DFT-r2SCAN predicts that HfCoB4 [Cmmm] has a highest spin moment in any atom-centred sphere of 0.43 μ_B. DFT-r2SCAN gives Fe5CrSc2B2 [P4212] a highest spin moment in any atom-centred sphere of 2.46 μ_B and an energy of the lowest competing magnetic order relative to the lowest altermagnetic order of -19 meV per magnetic atom. r2SCAN+U predicts that BaSrNi4V4O16 [I-4c2] has a highest spin moment in any atom-centred sphere of 1.68 μ_B, a splitting between spin-up and spin-down bands averaged over the top 1 eV of filled states of 0.015 eV, an avg. spin splitting (CBM to CBM + 1 eV) of 0.017 eV and an energy of the lowest competing magnetic order relative to the lowest altermagnetic order of 0.0 meV per magnetic atom. DFT-r2SCAN predicts that IrRhLaAs2 [P4/nmm] has a highest spin moment in any atom-centred sphere of 0.38 μ_B. r2SCAN+U gives Ta2MnCa2O8 [C2/c] a highest spin moment in any atom-centred sphere of 4.23 μ_B. DFT-r2SCAN gives Nb2Co3Ir3 [Pm] a highest spin moment in any atom-centred sphere of 1.55 μ_B. DFT-r2SCAN gives CoCr3N [Cmcm] a highest spin moment in any atom-centred sphere of 2.26 μ_B. DFT-r2SCAN gives Al3FeBa [Pm-3m] a highest spin moment in any atom-centred sphere of 1.45 μ_B. r2SCAN+rVV10 gives PaY3Li4Te8 [R-3m] a highest spin moment in any atom-centred sphere of 1.34 μ_B. DFT-r2SCAN gives CoCr2P3 [Pm] a highest spin moment in any atom-centred sphere of 1.91 μ_B. DFT-r2SCAN gives Fe2Mg3Sc2 [Cmmm] a highest spin moment in any atom-centred sphere of 2.45 μ_B. DFT-r2SCAN predicts that fcc PuH2 has a highest spin moment in any atom-centred sphere of 4.41 μ_B. r2SCAN+rVV10 predicts that TiFrSe2 [C2/c] has a highest spin moment in any atom-centred sphere of 0.79 μ_B. r2SCAN+U gives AlTaVO6 [P42nm] a highest spin moment in any atom-centred sphere of 0.82 μ_B, a splitting between spin-up and spin-down bands averaged over the top 1 eV of filled states of 0.041 eV, an avg. spin splitting (CBM to CBM + 1 eV) of 0.054 eV and an energy of the lowest competing magnetic order relative to the lowest altermagnetic order of -0.1 meV per magnetic atom. r2SCAN+U gives CoCaF4 [Cmmm] a highest spin moment in any atom-centred sphere of 2.64 μ_B. r2SCAN+U gives Fe2AlO4 [I-4m2] a highest spin moment in any atom-centred sphere of 3.77 μ_B and an energy of the lowest competing magnetic order relative to the lowest altermagnetic order of -11 meV per magnetic atom. r2SCAN+rVV10 gives MnTi3S8 [R-3m] a highest spin moment in any atom-centred sphere of 2.92 μ_B. r2SCAN+rVV10 predicts that VCoCs2Se4 [Fddd] has a highest spin moment in any atom-centred sphere of 2.01 μ_B. DFT-r2SCAN predicts that Pt2VMg [P4/mmm] has a highest spin moment in any atom-centred sphere of 1.56 μ_B. DFT-r2SCAN gives ZnIr5Fe4 [P4/mmm] a highest spin moment in any atom-centred sphere of 3.38 μ_B. r2SCAN+U gives ZnMnF4 [Cc] a highest spin moment in any atom-centred sphere of 4.24 μ_B, a splitting between spin-up and spin-down bands averaged over the top 1 eV of filled states of 0.072 eV, an avg. spin splitting (CBM to CBM + 1 eV) of 0.015 eV and an energy of the lowest competing magnetic order relative to the lowest altermagnetic order of -0.1 meV per magnetic atom. DFT-r2SCAN predicts that SnTi6Sb [Amm2] has a highest spin moment in any atom-centred sphere of 0.77 μ_B. DFT-r2SCAN gives Zr2CrSrN4 [Cmcm] a highest spin moment in any atom-centred sphere of 1.71 μ_B. r2SCAN+U predicts that CuCr2PaO8 [I-4m2] has a highest spin moment in any atom-centred sphere of 1.44 μ_B.